According to r2SCAN+rVV10 with HSE06 band edges, Pnma ZrPtGe(001) on R3m InSe(0001) (remark: this method failed a lab check: a barrier's change between two metals on one substrate) has an n-type barrier height of -0.20 eV and a p-type barrier height of 1.32 eV. At the r2SCAN+rVV10 with HSE06 band edges level, single-layer hafnium diselenide/gallium (010) (remark: this method failed a lab check: a barrier's change between two contacts, against spectra) shows an n-type barrier height of 0.219 eV and a p-type barrier height of 0.917 eV. According to r2SCAN with HSE06 band edges, PtBi on β-Ga2O3(100) (remark: this method failed its lab check) has an n-type barrier height of 0.63 eV and a p-type barrier height of 3.56 eV. At the r2SCAN+rVV10 with HSE06 band edges level, single-layer molybdenum disulfide/ruthenium (10-10) (remark: this method failed a lab check: a barrier's change between two contacts, against spectra) shows an n-type barrier height of 0.822 eV and a p-type barrier height of 1.256 eV. At the r2SCAN+rVV10 with HSE06 band edges level, Cu3Au (111) deposited on yttrium oxyfluoride (0001) (rhombohedral oxyfluoride type) shows an n-type barrier height of 3.75 eV. At the r2SCAN+rVV10 with HSE06 band edges level, a Sb2Te (0001)/hafnium oxide (010) (Pbca) stack (remark: this method failed a lab check: a barrier's change between two metals on one substrate) shows an n-type barrier height of 2.21 eV and a p-type barrier height of 3.80 eV. According to r2SCAN with HSE06 band edges, the zirconium disilicide/germanium (110) interface has an n-type barrier height of 0.581 eV and a p-type barrier height of 0.0713 eV. According to r2SCAN+rVV10 with HSE06 band edges, an yttrium diboride (11-20)/monoclinic alumina (100) stack (remark: this method failed a lab check: a barrier's change between two metals on one substrate) has an n-type barrier height of 1.92 eV and a p-type barrier height of 4.71 eV. At the r2SCAN with HSE06 band edges level, LaSi on Si(110), with segregated Zn (remark: this method failed its lab check) shows an n-type barrier height of 0.43 eV and a p-type barrier height of 0.69 eV. According to r2SCAN with hybrid band edges, the a-Hf0.7Al0.3O1.35N0.34–silicon interface (remark: a learned potential made the glass; this method failed its lab check) has a conduction band offset (Hf0.7Al0.3O1.35N0.34 relative to Si) of 1.181 eV and a valence band offset (barrier for holes) of 2.602 eV. According to r2SCAN+rVV10 with HSE06 band edges, a beryllium (0001)/platinum disulfide (0001) stack (remark: this method failed a lab check: a barrier's change between two metals on one substrate) has an n-type barrier height of 0.674 eV and a p-type barrier height of 0.526 eV. At the r2SCAN+rVV10 with HSE06 band edges level, a Ti6O (10-10)/cubic lanthanum aluminate (110) stack (remark: this method failed a lab check: a barrier's change between two metals on one substrate) shows an n-type barrier height of 0.333 eV and a p-type barrier height of 4.54 eV. At the r2SCAN+rVV10 with HSE06 band edges level, single-layer WSSe (Se side down)/nickel disilicide (110) (remark: this method failed a lab check: a barrier's change between two contacts, against spectra) shows an n-type barrier height of 1.47 eV and a p-type barrier height of 0.461 eV. According to r2SCAN+rVV10 with HSE06 band edges, single-layer α-In2Se3 (octahedral indium down)/Nb2CS2 (remark: this method failed a lab check: a barrier's change between two contacts, against spectra) has an n-type barrier height of 0.400 eV and a p-type barrier height of 1.14 eV. At the r2SCAN+rVV10 with HSE06 band edges level, an iridium (110)/boron subphosphide (01-12) stack (remark: this method failed a lab check: a barrier's change between two metals on one substrate) shows an n-type barrier height of 1.50 eV and a p-type barrier height of 1.70 eV. According to r2SCAN+rVV10 with HSE06 band edges, monolayer α-In2Se3 (octahedral In down) on graphite (remark: this method failed a lab check: a barrier's change between two contacts, against spectra) has an n-type barrier height of -0.10 eV and a p-type barrier height of 1.637 eV. At the r2SCAN+rVV10 with HSE06 band edges level, a radium (110)/lanthanum phosphide (100) stack (remark: this method failed a lab check: a barrier's change between two metals on one substrate) shows an n-type barrier height of -0.50 eV and a p-type barrier height of 0.58 eV. According to r2SCAN+rVV10 with HSE06 band edges, single-layer molybdenum ditelluride/nickel monoaluminide (110) (remark: this method failed a lab check: a barrier's change between two contacts, against spectra) has an n-type barrier height of 0.56 eV and a p-type barrier height of 0.815 eV. According to r2SCAN with HSE06 band edges, the YAg/zinc oxide (000-1) interface (remark: this method failed its lab check) has an n-type barrier height of -0.67 eV and a p-type barrier height of 3.17 eV. According to r2SCAN+rVV10 with HSE06 band edges, Fm-3m Ag(111) on R-3m CuGaO2(11-20), fit 3 (remark: this method failed a lab check: a barrier's change between two metals on one substrate) has an n-type barrier height of 1.25 eV and a p-type barrier height of 1.19 eV. According to r2SCAN+rVV10 with HSE06 band edges, a dinickel silicide (001)/distrontium silicide (100) stack (remark: this method failed a lab check: a barrier's change between two metals on one substrate) has an n-type barrier height of 0.32 eV and a p-type barrier height of 0.47 eV. At the r2SCAN+rVV10 with HSE06 band edges level, a silver (111)/rubidium tetrafluoroaluminate (001) stack (remark: this method failed a lab check: a barrier's change between two metals on one substrate) shows an n-type barrier height of 6.29 eV and a p-type barrier height of 3.37 eV. At the HSE06 level, substitutional Mo on the Ti site at the C49-TiSi2(010)/Si(001) interface (1.69×10¹⁴ per cm²) (remark: an idealized interface; the same calculation in r2SCAN failed its lab check) shows an n-type SBH of 0.50 eV and a SBH for holes of 0.65 eV. At the r2SCAN+rVV10 with HSE06 band edges level, a copper (100)/RbTmO2 (10-14) stack, fit 3 (remark: this method failed a lab check: a barrier's change between two metals on one substrate; 4f levels left out) shows an n-type barrier height of 2.15 eV and a p-type barrier height of 2.97 eV.